First-principles data

formula, space group, method, remark, result
amorphous 47SnO2-30ZnO-23ZrO2 (mol%), -, r2SCAN+rVV10, a learned potential made the glass, density d 6.10 g/cm³
Pu3LiBr8, R-3m, HSE06, -, theoretical band gap in one spin channel 5.50 eV